[HSE06] Ba₃Bi₂F [Cmcm]: calculated energy gap including spin-orbit interaction = 0.00 eV
[r2SCAN] KReO4 [I41/a]: magnitude of CQ(Re) = 177 MHz, Re NQR frequency ν_NQR (highest line) = 53.0 MHz, O-site Vzz = 2.95 ×10²¹ V/m², asymmetry parameter of the electric field gradient at O = 0.18, magnitude of CQ(O) = 1.83 MHz, O NQR frequency ν_NQR (highest line) = 0.544 MHz
[HSE06+SOC] KLi2BO3 [Pnma], electrons: Seebeck coefficient at 900 K and a carrier concentration of 1e+18 cm⁻³ = -566 μV K⁻¹, Seebeck coefficient at 900 K and a carrier concentration of 1e+19 cm⁻³ = -369 μV K⁻¹, Seebeck coefficient at 900 K and a carrier concentration of 1e+20 cm⁻³ = -182 μV K⁻¹
[r2SCAN] BaGa12O19 [P63mc]: vibrational free energy at 50 K = 70 meV per atom, vibrational free energy at 100 K = 69 meV per atom, vibrational free energy at 200 K = 61 meV per atom, vibrational free energy at 298 K = 47 meV per atom, vibrational free energy at 600 K = -34 meV per atom, vibrational free energy at 1000 K = -195 meV per atom
[r2SCAN+SOC] BiKSe₂ [R3̄m], conduction-band electrons (remark: The undoped crystal's own electrons and holes change the coefficient by 10 μV/K or more up to 10¹⁸ per cm³ at 900 K, and the second set's often at heavier doping and lower temperature too. Those values hang on the gap, and on giving electrons and holes the same relaxation time. r2SCAN usually makes a gap too narrow. HSE06 gives these bands a gap of 1.17 eV): Seebeck coefficient at 300 K and a carrier concentration of 1e+18 cm⁻³ = -359 μV K⁻¹, Seebeck coefficient at 300 K and a carrier concentration of 1e+19 cm⁻³ = -177 μV K⁻¹, Seebeck coefficient at 300 K and a carrier concentration of 1e+20 cm⁻³ = -63 μV K⁻¹
[MACE-MPA-0 (machine-learned potential)] CuGe₃La₃ [Imm2]: lowest optical-branch frequency at the BZ center (negative for an imaginary mode) = 45.30 1/cm
[HISS] Pt2AuHg3 [P4/mmm], at 3 GPa (remark: without LO-TO splitting): maximum zone-center phonon frequency (no LO-TO splitting) = 151 1/cm
[r2SCAN] CdS [P6₃mc]: calculated Eg^dir = 1.56 eV [observed: CdS (sphalerite, F-43m): band gap = 2.4 eV]
[HSE06] B₂CS [I4̄2d]: calculated band gap = 2.22 eV
[r2SCAN with HSE06 band edges] ClNbO₈Pb₂Se₂ [P2₁], Pb-on-Nb antisite (remark: further charges may be stable): 300 K emission peak width (FWHM) for capture of a CBM electron by the 0 charge state = 0.61 eV
[PBEsol] FeMnRu₂ [Ama2]: bulk modulus B0 = 239 GPa
[r2SCAN+rVV10] amorphous Se-Sb-As-Si (27 at.% Sb, 17 at.% As and 12 at.% Si, balance Se) (remark: a learned potential made the glass; this method failed its lab check; its conductivities tend to be low): Allen-Feldman thermal conductivity at 600 K = 0.142 W/m-K
[r2SCAN+rVV10] SrRhGe [P4/nmm]: shear modulus = 29.4 GPa, elastic modulus = 69.5 GPa, Poisson's ratio = 0.18, ρ = 5.93 g/cc, bulk modulus −V(∂P/∂V) = 23.5 GPa, Ranganathan–Ostoja-Starzewski anisotropy index = 3.8
[HISS] ordered Cd₀.₂₅Hg₀.₇₅Te (112̄0) [R3m], t_film = 4.6 Å: calculated smallest valence-to-conduction band gap at the same k-point = 2.340 eV
[r2SCAN] BaNi9As5 [P63/mmc], dilute Co solute (remark: it replaces Ni): solution energy at the solubility limit = 0.14 eV, ΔV on adding the solute = -0.4 Å³ per solute atom, solute magnetic moment = 0.9 μ_B
[LDA] Hf2CN4 [P-3m1], +2% uniaxial strain along [0001], other dimensions held: calculated smallest valence-to-conduction band gap at the same k-point = 2.724 eV